Computed values

r²SCAN run on La4RuSi (space group C2/c, No. 15) finished: magnetisation = 0.031 T, spin polarisation at Fermi level = -8 %
HSE06 run on Cd3N2 (space group C2/m, No. 12) finished: formation energy = 0.66 eV/atom; vs expt.: Cd3N2 (Ia-3): formation enthalpy = 158 kJ/mol (298 K)
r2SCAN+SOC run on Ba(AsF6)F (space group P-1, No. 2), free holes finished: Seebeck coefficient at 300 K (doping 1e+18 per cm³) = 714 μV/K, Seebeck coefficient at 300 K (doping 1e+19 per cm³) = 516 μV/K, Seebeck coefficient at 300 K (doping 1e+20 per cm³) = 316 μV/K, Seebeck coefficient at 300 K (doping 1e+21 per cm³) = 101 μV/K
r2SCAN with HSE06 band edges run on AgCd2AlS4 (space group I-42m), interstitial H finished: transition level above valence band (+1/-1) = 2.02 eV, transition level below conduction band (+1/-1) = 0.45 eV
HSE06 run on Sr5Si2N6 (space group C2/c), (110) surface, ending in N over Sr, from the bulk band edges finished: surface electron affinity = 0.18 eV
r2SCAN+U run on NaGeWO5 (space group C2/c, No. 15) finished: mean electron effective mass = 2.20 m_e
r²SCAN run on Nb7V (space group I4/mmm, No. 139) finished: shear modulus = 33.4 GPa, Young's modulus = 93.8 GPa, Poisson ratio = 0.40, density = 8.26 g/cm³, hydrostatic bulk modulus = 161 GPa, universal anisotropy index = 1.4
derived from HSE06, and from the study of doping limits (r2SCAN, against HSE06's band edges) run on MgGa2GeP4 (space group Pmn21, No. 31) finished: span between the two doping limits = 0.66 eV